| Compound | Space group | Theory | Remark | Result |
|---|---|---|---|---|
| RuPt4Pd | P4/mmm | HSE06 | doubtful: the cells may be in different spin or electronic states, so their differences needn't come from the stated change | unit cell volume 88.42 Å³; number of formula units Z 1 |
| TaPTe | C2/m | PET-MAD-S 1.6 (machine-learned potential) | - | unit cell volume 236.7 Å³; number of formula units Z 4; volume per atom 19.72 Å³ |